{"formula": "BaAuSn", "sg": "P63/mmc", "xc": "MACE-MPA-0 (machine-learned potential)", "lowest q = 0 optical phonon frequency ν_opt (minus sign if imaginary) [cm-1]": 34.26}
{"formula": "HfTaO₄", "sg": "I4₁md", "case": "using the HfVO₄ cell parameters", "xc": "PET-OMat-S (machine-learned potential)", "lowest q = 0 optical phonon frequency ν_opt (minus sign if imaginary) [cm-1]": 27.04}
{"formula": "Cu2HgBr2I2", "sg": "P1", "xc": "HSE03+SOC", "lowest q = 0 optical phonon frequency ν_opt (minus sign if imaginary) [cm-1]": 33.20}
{"formula": "Ba₂LuPO₆", "sg": "Fm3̄m", "xc": "MACE-MPA-0 (machine-learned potential)", "lowest q = 0 optical phonon frequency ν_opt (minus sign if imaginary) [cm-1]": 130.2}
{"formula": "TaPt2SSe5", "sg": "P3m1", "case": "+1.6% biaxial strain in the (0001) plane, other dimensions held", "xc": "r²SCAN+D3(BJ)", "lowest q = 0 optical phonon frequency ν_opt (minus sign if imaginary) [cm-1]": 18.06}
{"formula": "MgHfN₂", "sg": "I4₁/amd", "xc": "WC", "lowest q = 0 optical phonon frequency ν_opt (minus sign if imaginary) [cm-1]": 130.1}
{"formula": "ZrNiCuAl", "sg": "P6̄m2", "xc": "EAM (force field)", "lowest q = 0 optical phonon frequency ν_opt (minus sign if imaginary) [cm-1]": 88.99}
{"formula": "NbVO₅", "sg": "Pmn2₁", "case": "biaxial ε∥ = +0.8%, (001) plane", "xc": "r2SCAN meta-GGA", "lowest q = 0 optical phonon frequency ν_opt (minus sign if imaginary) [cm-1]": 33.18, "mean electronic dielectric constant ε∞": 4.987, "directionally averaged long-wavelength refractive index": 2.233}